Computed values

compound & symmetry & theory & cohesive energy including spin-orbit coupling [eV per atom] \\
\hline
Li2PtCl6 & Pnnm & DFT-r2SCAN & 3.06 \\